Computed values

At the DFT (r2SCAN) level, K2FeF5 (C2/m) shows a total spin moment per formula unit of 0.00 μB.

According to DFT (r2SCAN), MoBeCs2O4 (#82) (remark: the magnetic order is undecided) has a total spin moment per formula unit of 2.0 μB.

According to r2SCAN+rVV10, sodium azide (#12) has a total spin moment per formula unit of 0.00 μB.

According to DFT (r2SCAN), Li2TiGeB2O8 (I-4) has a total spin moment per formula unit of 0.00 μB.

At the DFT (r2SCAN) level, CdAgSb2O7 (#115) shows a total spin moment per formula unit of 0.00 μB.

At the DFT (PBE) level, VTiO4 (#4) shows a total spin moment per formula unit of 0.98 μB.

At the DFT (PBEsol) level, RbTlS (C2/m) shows a total spin moment per formula unit of 0.00 μB.

According to DFT (r2SCAN), IrAlZnO4 (#74) has a total spin moment per formula unit of 0.00 μB.

According to r2SCAN+U, NpY3Rb3O8 (#166) has a total spin moment per formula unit of 3.0 μB.

At the MS-B86bl level, Co2MnGd2 (#71) (remark: another spin order may be lower) shows a total spin moment per formula unit of 10.65 μB.

According to r2SCAN+U, vanadium(II) oxide (#8) has a total spin moment per formula unit of 0.00 μB.

According to DFT (r2SCAN), MnAlF7 (Imma) has a total spin moment per formula unit of 0.00 μB.